With r2SCAN+rVV10, we obtain for Ba2 I2 O2 Pd1 (I4/mmm) a magnetic moment per formula unit of 0.00 μB.
Calculations on SrNi4O8 (R-3m) with hybrid DFT (HSE06) (remark: other calculations of this phase find no net moment) yield a magnetic moment per formula unit of 2.00 μB.
With DFT (r2SCAN), we obtain for rubidium hexafluorohafnate (Fm-3m) a magnetic moment per formula unit of 0.00 μB.
Calculations on C1 Ge1 Ti1 W1 (P63mc) with DFT (r2SCAN) yield a magnetic moment per formula unit of 0.00 μB.
Calculations on the Fe-Ir compound FeIr3 (P63/mmc) with DFT (LDA) (remark: not the ground state) yield a magnetic moment per formula unit of 2.62 μB.
Calculations on the Pd-Be compound PdBe2 (Fd-3m) with DFT (LDA) yield a magnetic moment per formula unit of 0.00 μB.
Calculations on Sr2FeWO6 (Fm-3m) with DFT (PBEsol) (remark: another spin order may be lower) yield a magnetic moment per formula unit of 4.0 μB.
Calculations on LuZrFe8B2 (P6/mmm) with DFT (r2SCAN) yield a magnetic moment per formula unit of 16.43 μB.
Calculations on O32 Te1 Ti15 (Cm) with r2SCANh yield a magnetic moment per formula unit of 0.00 μB.
With r2SCAN+U, we obtain for CaNi2O4 (Pnma) a magnetic moment per formula unit of 2.00 μB.
With DFT (r2SCAN), we obtain for the Sc-Mg-Ag compound Sc3Mg4Ag (P4/mmm) a magnetic moment per formula unit of 0.00 μB.
Calculations on Zn2GeSiP4 (I-4) with DFT (r2SCAN) yield a magnetic moment per formula unit of 0.00 μB.